{"compound": "TmCuW₂O₈", "space_group": "P2/c", "method": "r²SCAN", "bulk over shear modulus": 2.73, "longitudinal sound speed [km/s]": 4.51, "transverse sound speed [km/s]": 2.24, "mean sound speed [km/s]": 2.51, "Debye temperature [K]": 327, "minimum lattice thermal conductivity [W/(m K)]": 0.96}
{"compound": "Ta2O3(SeO4)2", "space_group": "R-3m", "method": "r2SCAN+rVV10", "bulk over shear modulus": 1.48, "longitudinal sound speed [km/s]": 4.82, "transverse sound speed [km/s]": 2.88, "mean sound speed [km/s]": 3.18, "Debye temperature [K]": 392, "minimum lattice thermal conductivity [W/(m K)]": 1.0}
{"compound": "RbDyZnTe3", "space_group": "Cmcm", "method": "r2SCAN+rVV10", "bulk over shear modulus": 1.74, "longitudinal sound speed [km/s]": 2.70, "transverse sound speed [km/s]": 1.54, "mean sound speed [km/s]": 1.71, "Debye temperature [K]": 158, "minimum lattice thermal conductivity [W/(m K)]": 0.31}
{"compound": "C₁₄H₁₀O₄N₂", "space_group": "P1̄", "method": "r2SCAN+rVV10", "bulk over shear modulus": 2.03, "longitudinal sound speed [km/s]": 5.32, "transverse sound speed [km/s]": 2.90, "mean sound speed [km/s]": 3.23, "Debye temperature [K]": 459, "minimum lattice thermal conductivity [W/(m K)]": 1.4}
{"compound": "InVF₃", "space_group": "C2/m", "method": "r2SCAN+U+rVV10", "bulk over shear modulus": 2.00, "longitudinal sound speed [km/s]": 2.93, "transverse sound speed [km/s]": 1.60, "mean sound speed [km/s]": 1.79, "Debye temperature [K]": 209, "minimum lattice thermal conductivity [W/(m K)]": 0.52}
{"compound": "Pr₂USe₅", "space_group": "Pnma", "method": "r2SCAN+rVV10", "bulk over shear modulus": 1.94, "longitudinal sound speed [km/s]": 3.96, "transverse sound speed [km/s]": 2.19, "mean sound speed [km/s]": 2.44, "Debye temperature [K]": 245, "minimum lattice thermal conductivity [W/(m K)]": 0.53}
{"compound": "BaAuZn", "space_group": "P6₃/mmc", "method": "r²SCAN", "remark": "metallic, and in good metals electrons carry most of the heat", "bulk over shear modulus": 4.30, "longitudinal sound speed [km/s]": 2.68, "transverse sound speed [km/s]": 1.13, "mean sound speed [km/s]": 1.28, "Debye temperature [K]": 125, "minimum lattice thermal conductivity [W/(m K)]": 0.30}
{"compound": "La₂PtAl", "space_group": "Amm2", "method": "r²SCAN", "remark": "metallic, and in good metals electrons carry most of the heat", "bulk over shear modulus": 5.94, "longitudinal sound speed [km/s]": 3.18, "transverse sound speed [km/s]": 1.18, "mean sound speed [km/s]": 1.34, "Debye temperature [K]": 133, "minimum lattice thermal conductivity [W/(m K)]": 0.34}
{"compound": "GdTiO3", "space_group": "Pnma", "method": "r2SCAN+U", "bulk over shear modulus": 2.48, "longitudinal sound speed [km/s]": 6.38, "transverse sound speed [km/s]": 3.27, "mean sound speed [km/s]": 3.66, "Debye temperature [K]": 478, "minimum lattice thermal conductivity [W/(m K)]": 1.4}
{"compound": "HfCu₂Al₅", "space_group": "I4/mmm", "method": "r²SCAN", "remark": "metallic, and in good metals electrons carry most of the heat", "bulk over shear modulus": 1.61, "longitudinal sound speed [km/s]": 6.04, "transverse sound speed [km/s]": 3.52, "mean sound speed [km/s]": 3.91, "Debye temperature [K]": 473, "minimum lattice thermal conductivity [W/(m K)]": 1.2}
{"compound": "Ag₃WO₃F₃", "space_group": "R3", "method": "r²SCAN", "bulk over shear modulus": 6.27, "longitudinal sound speed [km/s]": 3.14, "transverse sound speed [km/s]": 1.14, "mean sound speed [km/s]": 1.29, "Debye temperature [K]": 159, "minimum lattice thermal conductivity [W/(m K)]": 0.52}
{"compound": "CeTa₃O₉", "space_group": "C2/m", "method": "r2SCAN+U", "bulk over shear modulus": 2.07, "longitudinal sound speed [km/s]": 6.13, "transverse sound speed [km/s]": 3.32, "mean sound speed [km/s]": 3.71, "Debye temperature [K]": 481, "minimum lattice thermal conductivity [W/(m K)]": 1.4}